compound  space group  functional  remark  maximum zone-center phonon frequency (no LO-TO splitting) [1/cm]
Ga5AsSb4  I-4m2  DFT (PBEsol)  without LO-TO splitting  238